Crystal	Symmetry	Theory	Resistivity times mean free path along worst axis [×10⁻¹⁶ Ω m²]
Ba₂IrPtN (barium iridium platinum nitride)	P4/mmm, No. 123	r2SCAN+rVV10	259